B19 MoRh (+2.4% uniaxial deformation along [100], cell otherwise fixed) was studied in r2SCAN, where its average nearest-neighbour interatomic distance equals 2.738 Å, its shortest center-to-vertex distance in the Mo coordination polyhedron equals 2.738 Å and its first-shell Mo bond distance (max.) equals 2.799 Å.
Within r2SCAN+rVV10, tin monoselenide (I4/mmm, no. 139) (fixed PbSe cell) is found to have an average nearest-neighbour interatomic distance of 2.691 Å and an average distance from the Sn site to its 5 nearest neighbors of 3.001 Å.
Within PBEsol, a (10-11) film of MgPd6Ga8 (around 12 Å in thickness, indices relative to the ordered structure's axes, outermost Ga exchanged for Sn) is found to have an average nearest-neighbour interatomic distance of 2.506 Å, a distance between the outermost atomic planes of 11.31 Å and a distance from a substituent to the closest unsubstituted atom of the slab of 2.657 Å.
A (100) film of NbIr2Cu (about 8 Å thick ({110} on the underlying tetragonal axes), with Ag for the outermost Cu) was studied in PBEsol, where its average nearest-neighbour interatomic distance equals 2.636 Å, its distance between the outermost atomic planes equals 6.721 Å and its distance from a substituent to the closest unsubstituted atom of the slab equals 2.792 Å.